Computed values

We ran Stillinger-Weber (force field) on Hg<sub>3</sub>ZnS<sub>2</sub>Te<sub>2</sub> (No. 156) (under biaxial strain of +2.4% in the (0001) plane, other dimensions fixed) and found that its strain energy is 11.56 meV per atom and its average in-plane stress (tensile positive) is 2.700 GPa. When CaLaCuSe<sub>2</sub>S (No. 63) is calculated with r²SCAN shifted to the HSE06 gap, the index of refraction for a-polarized light (589 nm) is 2.85, the refractive index n<sub>b</sub> at 589 nm is 2.84 and the refractive index at 589 nm for light polarized along c is 2.86. We ran r2SCAN on ScNi2Ga3 (P6/mmm) and found that its EFG V<sub>zz</sub> (Sc) is 3.06 ×10²¹ V/m², its η<sub>Q</sub>(Sc) is 0.00, its size of the Sc NMR quadrupolar coupling C<sub>Q</sub> is 16.3 MHz, its highest NQR transition frequency for Sc is 3.49 MHz, its EFG V<sub>zz</sub> (Ni) is 1.40 ×10²¹ V/m² and its η<sub>Q</sub>(Ni) is 0.00. When LiYSe2 (R-3m) is calculated with PBEsol, the mass density is 4.738 g cm⁻³, the mean nearest-neighbour (NN) spacing is 2.804 Å, the lattice parameter a is 4.010 Å, the c is 19.16 Å and the mean distance between the selenium site and the 6 closest atoms is 2.812 Å. We ran PBEsol+SOC on BaCa3Zn2 (P4mm) (remark: doubtful) and found that its average DOS within approximately ±0.2 eV of the Fermi level is 0.850 states/eV per atom. When Rb<sub>2</sub>CdCl<sub>2</sub>F<sub>2</sub> (No. 139) is calculated with r²SCAN+SOC, the spin-splitting energy ΔE (VB) is 0.00 meV, the valence-band spin-splitting coefficient α is 0.00 eV Å, the conduction-band spin splitting is 0.00 meV and the spin-splitting parameter α of the conduction band is 0.00 eV Å. We ran r2SCAN on Y<sub>5</sub>Te (No. 123) (remark: metallic, and in good metals electrons carry most of the heat) and found that its Pugh's ductility index (B/G) is 1.72, its longitudinal speed of sound is 4.07 km/s, its shear wave velocity is 2.33 km/s, its v<sub>m</sub> is 2.59 km/s, its Debye temperature θ<sub>D</sub> is 245 K and its κ<sub>ph</sub>,min is 0.49 W/m-K. We ran PET-OMat-S (machine-learned potential) on VPd<sub>2</sub>Ag (No. 69) and found that its elastic Debye temperature θ<sub>D</sub> is 337.6 K. When Tc(HF<sub>2</sub>)F<sub>4</sub> (No. 2) is calculated with r²SCAN+rVV10, the V/N is 11.8 Å³/atom. We ran r²SCAN+rVV10 on rhombohedral AlF<sub>3</sub> (10-14) covered by cubic RhSi (110) and found that its minimum distance across the interface d<sub>min</sub> is 1.71 Å and its dipole-induced potential shift at the interface is -1.69 eV. When tetragonal Mo2B (I4/mcm) (+0.5% biaxial strain in the (001) plane) is calculated with LDA, the average DOS within approximately ±0.2 eV of the Fermi level is 0.731 states/eV per atom. When Sc<sub>2</sub>NTe (No. 166) is calculated with r2SCAN, the volume-specific absorption cross-section σ<sub>abs</sub>/V of a small sphere in H₂O (400–700 nm) is 13 μm²/μm³ and the volume-specific absorption cross-section σ<sub>abs</sub>/V of a small sphere in H₂O (700–1350 nm) is 9.9 μm²/μm³.